With AM05, we obtain for Co at the Hg position (Co_{Hg}) in zinc-blende HgS (on 1 of 16 sublattice sites) a net spin moment of the cell of 3.015 μB and a largest spin moment on one atom of 2.155 μB.